Computed values

Compound  Space group  Case  Method  Remark  ΔE_sub [eV]
CaAg2Se2  P-3m1, no. 164  Zn substituting for Ag (ZnAg), 1-in-12 replacement  DFT-r2SCAN  -  0.78
MoP2 (molybdenum diphosphide)  Cmc21, no. 36  Pd substituting for Mo (PdMo), 1-in-12 replacement  r2SCAN+rVV10  -  2.33
Ba3AlO5  I4/mcm, no. 140  Pb substituting for Al (PbAl), 1-in-8 replacement  r2SCAN+SOC  doubtful: it includes the strain energy of another functional's geometry  5.45
ZrPt2S3Se3  P3m1, no. 156  Cl substituting for Se (ClSe) (site 2 of 3), 1-in-12 replacement  optB88-vdW  doubtful: it includes the strain energy of another functional's geometry  0.33
Cd2GeAs4  Pnma, no. 62  Sb substituting for Ge (SbGe), 1-in-4 replacement  DFT-HSE06  doubtful: it includes the strain energy of another functional's geometry  1.03
TiSnS2Se2  Cm, no. 8  P substituting for S (PS) (site 3 of 3), 1-in-12 replacement  DFT-HSE06  doubtful: it includes the strain energy of another functional's geometry  1.67
Sc2Pd  Fd-3m, no. 227  Lu substituting for Sc (LuSc) (14-fold site), 1-in-16 replacement  SevenNet-0+D3(BJ) (machine-learned potential)  -  0.11
LaNi4Si  Cmmm, no. 65  Zr substituting for La (ZrLa), 1-in-6 replacement  PET-OMAD-S (machine-learned potential)  -  -0.54
Fe2NiB2  P4/mbm, no. 127  Al substituting for Fe (AlFe), 1-in-16 replacement  DFT-PBEsol  -  0.26
FeAl6  Cmcm, no. 63  Sc substituting for Al (ScAl) (site 2 of 3), 1-in-24 replacement  DFT-PBEsol  -  -0.55
PdWP2  P63/mmc, no. 194  As substituting for P (AsP), 1-in-16 replacement  SG4  -  0.64
YScCS  P63mc, no. 186  Si substituting for C (SiC), 1-in-8 replacement  DFT-r2SCAN  -  1.52
HfSnS4  Imma, no. 74  Al substituting for Hf (AlHf), 1-in-4 replacement  optB88-vdW  doubtful: it includes the strain energy of another functional's geometry  2.77
Ca4Cu  Pm-3m, no. 221  Li substituting for Cu (LiCu), 1-in-8 replacement  DFT-r2SCAN  -  0.82
Cu2CdGeS3Te  Cm  Pd substituting for Cu, 1 in 8  DFT (LDA)  doubtful: it includes the strain energy of another functional's geometry  0.46
SnSi5  Cmc21, no. 36  Ga substituting for Si (GaSi) (site 2 of 5), 1-in-30 replacement  rev-vdW-DF2  doubtful: it includes the strain energy of another functional's geometry  0.03
Nb2Tl5S4Br9  C2/m  Cd substituting for Tl (6-fold site), 1 in 10  r2SCAN+SOC  doubtful: it includes the strain energy of another functional's geometry  1.16
Rh7Ni2  P-31m  Co substituting for Ni, 1 in 6  MACE-MPA-0 (machine-learned potential)  -  0.04
2H-gold  -  substitutional Zn (ZnAu), 1-in-36 replacement  DFT-HSE06  doubtful: it includes the strain energy of another functional's geometry  -0.78
tetragonal sodium borohydride  P4_2/nmc  substitutional Zn on the B site, site fraction 1/8  AM05  doubtful: it includes the strain energy of another functional's geometry  4.33
ordered In0.25Ga0.5Al0.25Se  P3m1, no. 156  Pb substituting for Al (PbAl) (next to 1 In and 3 Se), 1-in-6 replacement  rVV10  -  1.47
Ca3Cu2Ni2As4  P-3m1, no. 164  Ti substituting for Ca (TiCa) (next to 6 As and 6 Cu), 1-in-9 replacement  SevenNet-0 (machine-learned potential)  -  1.48
Rb3MgH5  I4/mcm, no. 140  Zn substituting for Mg (ZnMg), 1-in-4 replacement  DFT-HSE06  doubtful: it includes the strain energy of another functional's geometry  -0.05
fluorite-type PtSn2  -  Cd substituting for Pt (CdPt), 1-in-8 replacement  vdW-DF2  doubtful: it includes the strain energy of another functional's geometry  1.41
AgCu6In  P-6m2, no. 187  Pd substituting for Cu (PdCu) (site 1 of 2), 1-in-18 replacement  SevenNet-l3i5 (machine-learned potential)  -  -0.64
Rh7Co  Fm-3m  Ni substituting for Co, 1 in 4  r2SCAN+rVV10  not the ground state  0.02
Gd2Ni12As7  P-6, no. 174  Lu substituting for Gd (LuGd) (15-fold site), 1-in-4 replacement  DFT-PBEsol  -  0.35
InHS  P-1, no. 2  Sb substituting for S (SbS), 1-in-8 replacement  PET-OMat-S+D3(BJ) (machine-learned potential)  -  2.12
SnSi2Ge3  P21, no. 4  Al substituting for Sn (AlSn), 1-in-4 replacement  DFT-HSE06  doubtful: it includes the strain energy of another functional's geometry  0.33
RuNi4Al5  P4/mmm, no. 123  Cd substituting for Al (CdAl) (site 3 of 3), 1-in-20 replacement  DFT-HSE06  -  1.82
NbPtCu4  F-43m, no. 216  Zn substituting for Cu (ZnCu), 1-in-16 replacement  DFT-PBEsol  -  -0.22
ordered Hf0.75Ti0.25Al2  R3m, no. 160  Sc substituting for Ti (ScTi), 1-in-4 replacement  PET-MAD-S 1.6 (machine-learned potential)  -  -0.31